Crystal & Symmetry & Method & Average volume per atom [Å³/atom] \\
\hline
trigonal C3 Hf2 Ti1 & P-3m1, trigonal & PBE & 11.9 \\